Task: estimate the r²SCAN+rVV10 result for the BaB2Se6(001) [Cmce]/ZnSnAs2(100) [I-42d] interface.
Answer: ideal work of separation 0.28 J m-2, shortest film–substrate distance 2.78 Å and dipole-induced potential shift at the interface -0.34 eV

Task: estimate the DFT (PBEsol) result for Ga3Al3S6TeSe2 (Cm) (under biaxial strain of +3% in the (001) plane).
Answer: calculated VBM–CBM gap 0.5 eV